DFT results

| compound | space group | system | functional | remark | Monte Carlo electron mobility along the field [cm²/Vs] |
|---|---|---|---|---|---|
| ZnBeS2 | Cm | bands: hse06, direction: fastest, kelvin: 300, field: 100, length: 50, mass: 0.23, alpha: 1.16 | ensemble Monte Carlo (on r2SCAN's valleys corrected by HSE06, with an input set by hand) | with an input chosen by hand | 260 |